{"compound": "Na₆GaGe₂", "space_group": "R3̄m, no. 166", "method": "r2SCAN+rVV10", "formation energy [eV per atom]": -0.14}